| Formula | Space group | Theory | Result |
|---|---|---|---|
| Y2BiSbO7 | Imma | MACE-MPA-0 (machine-learned potential) | volume of the conventional unit cell (44 atoms) 624.9 Å³; volume per atom 14.20 Å³ |
| CoPd3Ni2 | C2/m | EAM (force field) | cell volume 158.4 Å³; number of formula units Z 2 |
| BaGa2Te4 | Cccm | vdW-DF3-opt2 | cell volume (28 atoms) 971.8 Å³ |
| YSe | F-43m | PBEsol | volume of the unit cell (Z = 4) 250.7 Å³ |
| Ga2OSe2 | P-3m1 | r2SCAN+rVV10 | volume of the conventional unit cell 111.2 Å³; number of atoms in the cell 5; volume per atom 22.23 Å³ |
| sphalerite-type CdTe | - | PBEsol | volume of the unit cell (8 atoms) 273.7 Å³ |
| Fr2KTaTe4 | I-42m | r2SCAN+rVV10 | unit cell volume 723.8 Å³; number of atoms in the cell 16 |
| P8Te9 | R-3m | r2SCAN+D3(BJ) | unit cell volume (hexagonal axes, 51 atoms) 1230 Å³ |
| Ba2UPbO6 | Fm-3m | r²SCAN | cell volume V 719.7 Å³; number of atoms in the cell 40; volume per atom 17.99 Å³ |
| K2InSb2 | C2/m | r2SCAN+rVV10 | unit cell volume 792.0 Å³; number of atoms in the cell 20; volume per atom 39.60 Å³ |
| Sc2InGa2 | P4/mbm | r²SCAN | cell volume (Z = 2) 198.2 Å³ |
| USi3 | Pm-3m | rVV10 | volume of the unit cell 66.59 Å³; number of formula units Z 1 |